Calculations on Ru5GeSi2 (P2/m) with DFT (PBE) yield a unit cell volume (Z = 2) of 214.9 Å³.
Calculations on C15 LaCo2 with hybrid DFT (HSE06) yield a volume of the unit cell (24 atoms) of 435.8 Å³.
Calculations on Pd4Cu5 (Immm) with hybrid DFT (HSE06) yield a unit-cell volume (18 atoms) of 241.3 Å³.
Calculations on SO2 (P4_2/mnm) with r2SCAN+rVV10 yield a volume of the unit cell of 60.96 Å³, a number of formula units Z of 2 and a volume per atom of 10.16 Å³.
With SevenNet-0+D3(BJ) (machine-learned potential), we obtain for NpBr3 (P6_3/m) a unit cell volume of 232.5 Å³ and a number of atoms in the cell of 8.
Calculations on La (P4/mmm) with r2SCAN+rVV10 yield a conventional cell volume (31 atoms) of 1154 Å³.
Calculations on SbGaPAs (R3m) with DFT (PBEsol) yield a unit cell volume (hexagonal axes) of 638.0 Å³ and a number of atoms in the cell of 24.
Calculations on MgRuNiAl (F-43m) with LAK yield a cell volume V (Z = 4) of 216.5 Å³ and a volume per atom of 13.53 Å³.
Calculations on Cs2O (Pbcn) with r2SCAN+rVV10 yield a cell volume V (Z = 4) of 365.8 Å³.
With PET-OMat-S (machine-learned potential), we obtain for IrPd (P4/mmm) a cell volume of 29.55 Å³ and a number of formula units Z of 1.
With r2SCAN-L, we obtain for Ta3NbVN5 (P3m1) a unit cell volume (Z = 1) of 104.9 Å³.
With r2SCAN+U, we obtain for KCuVCl5 (C2/c) a volume of the conventional unit cell of 777.0 Å³ and a number of formula units Z of 4.